Simulation summary

Cs2GeP2 [Ibam] was studied in MS-PBEl, where its cell volume V equals 731.2 Å³ and its number of formula units Z equals 4.
Within HSEsol+SOC, Ca2SbN3 [C2/c] is found to have a cell volume V of 370.9 Å³ and a number of formula units Z of 4.
La2YIn3Se4S2 [P-1] was studied in GGA-PBEsol, where its cell volume V equals 339.4 Å³ and its number of atoms in the cell equals 12.
ZnInGaSnO6 [R3] was studied in HSE, where its cell volume V (hexagonal axes) equals 333.3 Å³ and its number of formula units Z equals 3.
Ti3RuS6 [R-3] was studied in r²SCAN, where its cell volume V (hexagonal axes) equals 512.1 Å³ and its number of atoms in the cell equals 30.
Within r²SCAN, ZnHg2Cu3 [P-3m1] is found to have a cell volume V of 89.97 Å³ and a number of atoms in the cell of 6.
Within MACE-MPA-0+D3(BJ) (machine-learned potential), Zn3SO2 [Cmc21] is found to have a cell volume V of 336.5 Å³ and a number of atoms in the cell of 24.
CdS [R3m] was studied in GGA-PBEsol, where its cell volume V (hexagonal axes) equals 444.6 Å³ and its number of formula units Z equals 9.